DFT results

ScCrN2 (space group R-3m) by r2SCAN -> formation energy per atom -1.54 eV/atom
Li$_2$SrZrO$_4$ (space group #121) by r2SCAN -> formation energy per atom -2.91 eV/atom
Ta$_3$O$_4$N (space group #2) by r2SCAN -> formation energy per atom -2.42 eV/atom
Bi$_4$As$_2$SeS$_3$ (space group #8) by SevenNet-l3i5 (machine-learned potential) -> formation energy per atom -0.21 eV/atom
ScZn2 (space group P63/mmc) by r2SCAN -> formation energy per atom -0.39 eV/atom
Hf2NbVN4 (space group Cm) by optPBE-vdW (remark: doubtful: it includes the strain energy of another functional's geometry) -> formation energy per atom -1.52 eV/atom
Ca$_3$Cu$_4$Zn$_2$ (space group #12) by r2SCAN -> formation energy per atom -0.19 eV/atom
La$_5$In$_4$Sn (space group #123) by r2SCAN -> formation energy per atom -0.66 eV/atom
BaAu$_2$GeTe$_4$ (space group #23) by PBEsol (remark: doubtful: it relaxed to a cell whose proportions differ from the given one's by over 8%) -> formation energy per atom -0.46 eV/atom
TiMo$_2$Ni (space group #166) by optB88-vdW (remark: doubtful: it includes the strain energy of another functional's geometry) -> formation energy per atom 0.20 eV/atom
MoCu5 (space group P-62m) by PBEsol -> formation energy per atom 0.21 eV/atom
Hf$_3$As$_2$Se$_9$ (space group #157) by r²SCAN+D4 -> formation energy per atom -1.03 eV/atom
BaCaSi (space group #62) by MS-PBEl (remark: doubtful: it includes the strain energy of another functional's geometry) -> formation energy per atom -0.42 eV/atom
Ag$_5$Cu$_3$ (space group #107) by HSE06 -> formation energy per atom 0.06 eV/atom
MgHg3S4 (space group P-43m) by HSE06 -> formation energy per atom -0.57 eV/atom
NaAlSe2S (space group Cm) by PBEsol (remark: doubtful: it relaxed to a cell whose proportions differ from the given one's by over 8%) -> formation energy per atom -0.66 eV/atom